Calculations on MnSbS in P21/c, No. 14 with PBE yield a mass per unit volume of 6.56 g/cm³, an energy above the convex hull of competing phases of 100 meV/atom, a cohesive energy of 3.53 eV per atom and a total density of states (TDOS) at EF of 0.56 per eV per atom.